Tl₂ZnMgF₆ (space group Fm3̄m) by PBEsol → conventional cell volume 549.6 Å³, number of formula units Z 4
Mg₂LiKAs₂ (space group P4mm) by LDA → conventional cell volume 138.8 Å³, number of formula units Z 1